Crystal  Symmetry  Theory  Unit cell volume (28 atoms) [Å³]
NaCrSiO4  Imma  r2SCAN+U  271.6